According to DFT-r2SCAN, Tm6Ni2Ga intermetallic in Immm has an unscreened Drude plasma frequency ħω_p of 1.81 eV, a minimum unscreened plasma energy over polarizations of 1.62 eV, a first (lowest) plasmon energy of 13.96 eV, a plasmonic quality factor −ε_1/ε_2 at 633 nm of 0.16, a solar absorptance of an opaque sample of 42 % and a daylight transmittance of a 10 nm film of 26 %. According to DFT-r2SCAN, silver gold germanide (Ag2Au2Ge) in C2/m has an unscreened Drude plasma frequency ħω_p of 5.16 eV, a minimum unscreened plasma energy over polarizations of 5.06 eV, a plasmonic quality factor −ε_1/ε_2 at 633 nm of 0.62, a solar absorptance of an opaque sample of 30 %, a daylight transmittance of a 10 nm film of 21 % and a hyperbolic window width of 0.00 eV. According to DFT-r2SCAN, ScIr4B4 in P42/nmc has an unscreened Drude plasma frequency ħω_p of 3.82 eV, a minimum unscreened plasma energy over polarizations of 2.73 eV, a solar absorptance of an opaque sample of 45 %, a daylight transmittance of a 10 nm film of 20 %, a hyperbolic window width of 0.00 eV and an absorptive part ε_2 of the interband dielectric function averaged from 800 to 2500 nm of 25. At the r2SCAN+rVV10 level, calcium copper nitride (Ca6CuN) in C2/m shows an unscreened Drude plasma frequency ħω_p of 2.84 eV, a minimum unscreened plasma energy over polarizations of 2.64 eV, a first (lowest) plasmon energy of 9.70 eV, a plasmonic quality factor −ε_1/ε_2 at 633 nm of 0.95, a solar absorptance of an opaque sample of 40 % and a daylight transmittance of a 10 nm film of 64 %. According to DFT-r2SCAN, 4H-barium rhodate has an unscreened Drude plasma frequency ħω_p of 1.45 eV, a solar absorptance of an opaque sample of 78 %, a daylight transmittance of a 10 nm film of 68 % and an absorptive part ε_2 of the interband dielectric function averaged from 800 to 2500 nm of 3.8. According to DFT-r2SCAN, MgPtCu2 intermetallic in I-4m2 has an unscreened Drude plasma frequency ħω_p of 6.82 eV, a minimum unscreened plasma energy over polarizations of 6.18 eV, a first (lowest) plasmon energy of 14.39 eV, a plasmonic quality factor −ε_1/ε_2 at 633 nm of 0.59, a solar absorptance of an opaque sample of 31 % and a daylight transmittance of a 10 nm film of 28 %. According to DFT-r2SCAN, Zr2PdZn intermetallic in P4/mmm has an unscreened Drude plasma frequency ħω_p of 4.38 eV, a minimum unscreened plasma energy over polarizations of 4.21 eV, a first (lowest) plasmon energy of 13.91 eV, a plasmonic quality factor −ε_1/ε_2 at 633 nm of 0.33, a solar absorptance of an opaque sample of 40 % and a daylight transmittance of a 10 nm film of 27 %. At the DFT-r2SCAN level, Ba5AgIn4 intermetallic in P4/mmm shows an unscreened Drude plasma frequency ħω_p of 3.77 eV, a minimum unscreened plasma energy over polarizations of 3.09 eV, a first (lowest) plasmon energy of 9.09 eV, a plasmonic quality factor −ε_1/ε_2 at 633 nm of 0.51, a solar absorptance of an opaque sample of 38 % and a daylight transmittance of a 10 nm film of 35 %. At the DFT-r2SCAN level, LaYSc2 intermetallic in Cmmm shows an unscreened Drude plasma frequency ħω_p of 3.21 eV, a minimum unscreened plasma energy over polarizations of 3.01 eV, a first (lowest) plasmon energy of 11.89 eV, a plasmonic quality factor −ε_1/ε_2 at 633 nm of 0.39, a solar absorptance of an opaque sample of 36 % and a daylight transmittance of a 10 nm film of 26 %. According to DFT-r2SCAN, HfCu5Au6 intermetallic in Immm has an unscreened Drude plasma frequency ħω_p of 5.20 eV, a minimum unscreened plasma energy over polarizations of 3.71 eV, a plasmonic quality factor −ε_1/ε_2 at 633 nm of 0.39, a solar absorptance of an opaque sample of 32 %, a daylight transmittance of a 10 nm film of 24 % and a hyperbolic window width of 0.00 eV. At the DFT-r2SCAN level, Y2ZrPd5Al2 intermetallic in P4/mbm shows an unscreened Drude plasma frequency ħω_p of 3.84 eV, a minimum unscreened plasma energy over polarizations of 2.97 eV, a first (lowest) plasmon energy of 13.02 eV, a plasmonic quality factor −ε_1/ε_2 at 633 nm of 0.44, a solar absorptance of an opaque sample of 42 % and a daylight transmittance of a 10 nm film of 44 %. At the DFT-r2SCAN level, strontium silver gallium germanide (Sr2AgGa3Ge4) in P-4m2 shows an unscreened Drude plasma frequency ħω_p of 4.93 eV, a minimum unscreened plasma energy over polarizations of 1.54 eV, a first (lowest) plasmon energy of 13.27 eV, a solar absorptance of an opaque sample of 40 %, a daylight transmittance of a 10 nm film of 20 % and a hyperbolic window width of 0.42 eV.